## CdCu$_2$S$_2$Se$_2$Sn (C2, no. 5), In$_\text{Cd}$ defect, growth conditions most conducive to defect formation
r2SCAN with HSE06 band edges results
defect formation energy at mid-gap: 0.10 eV

## Mg2CdZnO4 (I-42m), Mg on Zn's site, in the growth that favours it most
r2SCAN with HSE06 band edges results
defect formation energy at mid-gap: 0.18 eV

## chalcopyrite CuGaTe$_2$, H$_\text{i}$ defect, growth conditions most conducive to defect formation
r2SCAN+rVV10 with HSE06 band edges results
defect formation energy at mid-gap: 1.93 eV

## beta-Mo$_2$NdO$_8$Rb, Mg$_\text{Nd}$ defect, growth conditions most conducive to defect formation
r2SCAN with HSE06 band edges results
defect formation energy at mid-gap: 0.88 eV

## ordered Mg$_{0.75}$Zn$_{0.25}$O (Pmmm, no. 47), Zn$_\text{i}$ defect, growth conditions most conducive to defect formation
r2SCAN with HSE06 band edges results
remark: further charges may be stable
defect formation energy at mid-gap: 4.77 eV

## O$_2$Zr (P4$_2$/nmc, no. 137), Ta$_\text{i}$ defect, growth conditions most conducive to defect formation
r2SCAN with HSE06 band edges results
remark: further charges may be stable
defect formation energy at mid-gap: 0.29 eV

## C$_2$N$_4$Si (Pn$\bar{3}$m, no. 224), H$_\text{i}$ defect, growth conditions most conducive to defect formation
r2SCAN with HSE06 band edges results
remark: The perfect crystal gains by a distortion that a defect or a carrier set off in another calculation, so it is probably unstable at 0 K, and these numbers are for the undistorted form
defect formation energy at mid-gap: 1.75 eV

## CdZn4Te4Se (Imm2), Se on Te's site, site 4d at 0 0.1 0.28, in the growth that favours it most
r2SCAN+rVV10 with HSE06 band edges results
defect formation energy at mid-gap: 0.13 eV

## Ga$_2$S$_2$Te (I4$_1$md, no. 109), v$_\text{Ga}$ defect, growth conditions most conducive to defect formation
r2SCAN+rVV10 with HSE06 band edges results
defect formation energy at mid-gap: 1.58 eV

## Ag$_2$CdSe$_2$SnTe$_2$ (Fmm2, no. 42), v$_\text{Te}$ defect, growth conditions most conducive to defect formation
r2SCAN+rVV10 with HSE06 band edges results
remark: further charges may be stable
defect formation energy at mid-gap: 1.43 eV

## Mg2CdO3 (P-3m1), Al on Mg's site, in the growth that favours it most
r2SCAN with HSE06 band edges results
remark: further charges may be stable
defect formation energy at mid-gap: -0.40 eV

## CsSe$_3$TmZn (Cmcm, no. 63), Tm$_\text{Zn}$ defect, growth conditions most conducive to defect formation
r2SCAN+rVV10 with HSE06 band edges results
remark: further charges may be stable
defect formation energy at mid-gap: 1.48 eV

## AsCdCsSe$_3$ (P2$_1$/c, no. 14), v$_\text{Cd}$ defect, growth conditions most conducive to defect formation
r2SCAN+rVV10 with HSE06 band edges results
defect formation energy at mid-gap: 0.78 eV

## AgIn$_3$P$_2$Se$_2$ (P$\bar{4}$m2, no. 115), O$_\text{P}$ defect, growth conditions most conducive to defect formation
r2SCAN+rVV10 with HSE06 band edges results
remark: further charges may be stable
defect formation energy at mid-gap: 2.35 eV

## HfS2 (R-3m), interstitial S, in the growth that favours it most
r2SCAN+rVV10 with HSE06 band edges results
remark: further charges may be stable
defect formation energy at mid-gap: 1.40 eV

## TiS3 (P21/m), N on S's site, site 2e at 0.62 0.25 0.83, in the growth that favours it most
r2SCAN+rVV10 with HSE06 band edges results
defect formation energy at mid-gap: 2.52 eV